First-principles data

Compound; Space group; Theory; Result
Pt3Te2; No. 155; PBEsol + spin-orbit coupling; "total e–ph coupling constant 0.25; percentage of the electron-phonon coupling constant λ from the three lowest branches 34 %; SC transition temperature (Tc) 0.00 K; superconducting Tc from anisotropic theory 0.00 K; phonon-enhanced Sommerfeld coefficient 4.9 mJ/(K² mol of formula units); spin-summed Fermi-level DOS 0.33 per eV per atom"
Nb2Cr3Al; R-3m; r²SCAN; "total e–ph coupling constant 0.31; percentage of the electron-phonon coupling constant λ from the three lowest branches 31 %; SC transition temperature (Tc) 0.00 K; superconducting Tc from anisotropic theory 0.00 K; phonon-enhanced Sommerfeld coefficient 10 mJ/(K² mol of formula units); spin-summed Fermi-level DOS 0.54 per eV per atom"
marcasite-type RuN2; -; r²SCAN; "total e–ph coupling constant 0.60; percentage of the electron-phonon coupling constant λ from the three lowest branches 32 %; SC transition temperature (Tc) 5.5 K; superconducting Tc from anisotropic theory 5.4 K; T_c^McMillan 6.4 K; Tc (Allen-Dynes) 6.6 K"
YB; No. 63; r²SCAN; "total e–ph coupling constant 0.43; percentage of the electron-phonon coupling constant λ from the three lowest branches 33 %; SC transition temperature (Tc) 0.77 K; superconducting Tc from anisotropic theory 1.2 K; T_c^McMillan 0.96 K; Tc (Allen-Dynes) 0.97 K"
Zr2NiP2; No. 194; r²SCAN; "total e–ph coupling constant 0.15; percentage of the electron-phonon coupling constant λ from the three lowest branches 20 %; SC transition temperature (Tc) 0.00 K; superconducting Tc from anisotropic theory 0.00 K; phonon-enhanced Sommerfeld coefficient 2.0 mJ/(K² mol of formula units); spin-summed Fermi-level DOS 0.15 per eV per atom"
NiAs-type TiAs; -; r²SCAN; "total e–ph coupling constant 0.33; percentage of the electron-phonon coupling constant λ from the three lowest branches 36 %; SC transition temperature (Tc) 0.00 K; superconducting Tc from anisotropic theory 0.15 K; phonon-enhanced Sommerfeld coefficient 5.1 mJ/(K² mol of formula units); spin-summed Fermi-level DOS 0.82 per eV per atom"
Sr5Rh14B10; No. 69; PBEsol; "total e–ph coupling constant 0.16; percentage of the electron-phonon coupling constant λ from the three lowest branches 4 %; SC transition temperature (Tc) 0.00 K; superconducting Tc from anisotropic theory 0.00 K; phonon-enhanced Sommerfeld coefficient 15 mJ/(K² mol of formula units); spin-summed Fermi-level DOS 0.19 per eV per atom"
AgAuZn2; Fm-3m; r²SCAN; "total e–ph coupling constant 0.45; percentage of the electron-phonon coupling constant λ from the three lowest branches 52 %; SC transition temperature (Tc) 0.32 K; superconducting Tc from anisotropic theory 0.36 K; T_c^McMillan 0.39 K; Tc (Allen-Dynes) 0.40 K"
Ni2PdSb6; No. 162; PBEsol + spin-orbit coupling; "total e–ph coupling constant 0.25; percentage of the electron-phonon coupling constant λ from the three lowest branches 28 %; SC transition temperature (Tc) 0.00 K; superconducting Tc from anisotropic theory 0.00 K; phonon-enhanced Sommerfeld coefficient 10 mJ/(K² mol of formula units); spin-summed Fermi-level DOS 0.38 per eV per atom"
TbCoSi2; No. 63; r²SCAN; "total e–ph coupling constant 0.48; percentage of the electron-phonon coupling constant λ from the three lowest branches 26 %; SC transition temperature with 4f magnetism ignored 1.1 K; anisotropic superconducting T_c neglecting 4f magnetic moments 1.2 K; McMillan T_c neglecting 4f magnetic moments 1.3 K; Allen–Dynes T_c neglecting 4f magnetic moments 1.3 K"
GdGa; No. 63; PBEsol; "λ_ep (minority spin) 0.46; λ_tr (minority spin) 0.48"
Zr2S; Pnnm; PBEsol; "total e–ph coupling constant 0.39; percentage of the electron-phonon coupling constant λ from the three lowest branches 9 %; SC transition temperature (Tc) 0.27 K; superconducting Tc from anisotropic theory 0.30 K; T_c^McMillan 0.31 K; Tc (Allen-Dynes) 0.32 K"